[AM05] S3SeSn4 (space group C2/m): cell volume = 389.8 Å³, number of atoms in the cell = 16
[EAM (force field)] Fe7PdPt8 (space group Cmmm): cell volume (32 atoms) = 418.8 Å³, volume per atom = 13.09 Å³
[DFT (r2SCAN)] CdO4Sc2 (space group I-4): cell volume = 238.8 Å³, number of atoms in the cell = 14
[DFT (r2SCAN)] Y2Th (space group R-3m): cell volume (hexagonal axes, 9 atoms) = 292.2 Å³
[SCAN] B1 PbSe: cell volume (8 atoms) = 232.6 Å³
[DFT (r2SCAN)] CoCuIn3 (space group P3m1): cell volume = 90.41 Å³, number of atoms in the cell = 5
[PBEsol+D3(BJ)] CdCsF6Li (space group P312): cell volume (Z = 1) = 155.2 Å³, volume per atom = 17.25 Å³
[rev-vdW-DF2] C2N2S2Sn (space group P-1): cell volume = 272.4 Å³, number of formula units Z = 2
[DFT-PBEsol] AuBaBiSr (space group F-43m): cell volume (16 atoms) = 518.1 Å³, volume per atom = 32.38 Å³
[r²SCAN+rVV10] Cl14HfNa (space group P1): cell volume = 460.6 Å³, number of formula units Z = 1
[PBEsol+D3] Al2Ga2SSe3 (space group P3m1): cell volume = 374.4 Å³, number of formula units Z = 2
[DFT-PBEsol] Ca2CuAgTe2F2 (space group P-4m2): cell volume (Z = 1) = 153.9 Å³
[DFT (r2SCAN)] C2NNb4 (space group I4/mmm): cell volume = 173.5 Å³, number of formula units Z = 2, volume per atom = 12.39 Å³
[DFT (r2SCAN)] rock-salt OYb: cell volume = 108.6 Å³, number of atoms in the cell = 8
[DFT (r2SCAN)] OSe3Si2 (space group C2): cell volume (12 atoms) = 285.9 Å³, volume per atom = 23.82 Å³
[BEEF-vdW] Hf2AlN (space group C2/m): cell volume (Z = 2) = 126.9 Å³
[r²SCAN+D4] NaSbO2 (space group C2/c): cell volume = 241.3 Å³, number of atoms in the cell = 16
[DFT-PBEsol] calcite-type CMnO3 (remark: not the ground state): cell volume (hexagonal axes) = 303.0 Å³, number of formula units Z = 6, volume per atom = 10.10 Å³
[PET-OMat-S (machine-learned potential)] Ni3Pt2Y (space group P6/mmm): cell volume (6 atoms) = 93.33 Å³
[DFT (r2SCAN)] Sc2Mg (space group Cmcm): cell volume = 286.4 Å³, number of formula units Z = 4
[BLYP] B20Eu9MgO41S2 (space group P63/m): cell volume = 1570 Å³, number of formula units Z = 2, volume per atom = 10.75 Å³
[HSE06+D3(BJ)] C7H8N4S (space group P21): cell volume = 405.4 Å³, number of atoms in the cell = 40
[DFT (r2SCAN)] Li14MnCuO9 (space group P3): cell volume (25 atoms) = 226.9 Å³, volume per atom = 9.078 Å³
[DFT-PBEsol] MgO2Sn (space group P21/m): cell volume = 127.2 Å³, number of formula units Z = 2